[PBEsol] ordered Mg2Sn0.75Si0.25 in #221: density = 3.287 g/cm³, mean distance to the nearest neighbour = 2.829 Å, lattice constant a = 6.637 Å, mean distance from Si to its 8 nearest neighbours = 2.806 Å, mean distance from Sn to its 8 nearest neighbours = 2.897 Å
[PBEsol] GaBP2 in P-4m2: shear modulus (Hill average) = 83.97 GPa, Young's modulus (Hill average) = 203.3 GPa, elastic constant C11 = 234.2 GPa, elastic constant C12 = 34.64 GPa, elastic constant C13 = 72.45 GPa